First-principles data

r2SCAN gives Al20Cr2Ho (space group #227) a local magnetic moment on Ho excluding 4f moments of 0.04 Bohr magnetons and a local magnetic moment on Cr excluding 4f moments of 1.73 Bohr magnetons.

r2SCAN+rVV10 predicts that the (110) surface of Nb2VAl (space group Fm-3m) has a vacuum work function of 4.47 eV.

r2SCAN+U predicts that Ta2FeZn2O8 (space group #15) has a conduction-band effective mass at 27° from [101] of 2.3 mₑ, a conduction-band effective mass at 33° from [10−1] of 4.8 mₑ and a m_e*[010] of 17 mₑ.

r2SCAN predicts that Zn2GeS4 (space group #121) has a mean Bader basin volume V_Bader of Zn of 13.2 Å³, a mean Bader basin volume V_Bader of Ge of 12.8 Å³ and a mean Bader basin volume V_Bader of S of 27.4 Å³.

r2SCAN gives ZnRh2Mg3Y3 (space group #189) an Y 4d partial density of states at the Fermi level per eV per Y atom of 0.97, a Rh 4d partial density of states at the Fermi level per eV per Rh atom of 0.29 and a Zn 3d partial density of states at the Fermi level per eV per Zn atom of 0.009.

r2SCAN predicts that Zn2Ir3Mn (space group #65) has a ρλ along the worst axis of 36.5 ×10⁻¹⁶ Ω m².

HSE06 predicts that Fe substituting for Zn (Fe_Zn) (site 3 of 4) in Zn2MgO3 (space group #38) (sublattice concentration 1/8) (remark: doubtful: it includes the strain energy of another functional's geometry) has a substitution energy of 0.05 eV.

r2SCAN predicts that Ba3Ag9Ga2 (space group Immm) has a minimum Ag–Ga interatomic distance of 2.68 Å, an Ag–Ag nearest-neighbor distance of 2.78 Å and a minimum Ba–Ag interatomic distance of 3.32 Å.